Sm2Mg2NiCuBi4 (#160), (01-18) surface plane / RPBE (remark: relaxed again to a volume 12% larger than its try's) / ΔE_ads(CO) at the RPBE level: -1.51 eV
YZnF5 (#15), hole transport / r²SCAN with spin–orbit coupling / 900 K Seebeck coefficient when doped to 1e+18 carriers per cubic centimeter: 767 μV K⁻¹ / 900 K Seebeck coefficient when doped to 1e+19 carriers per cubic centimeter: 568 μV K⁻¹ / 900 K Seebeck coefficient when doped to 1e+20 carriers per cubic centimeter: 370 μV K⁻¹ / 900 K Seebeck coefficient when doped to 1e+21 carriers per cubic centimeter: 170 μV K⁻¹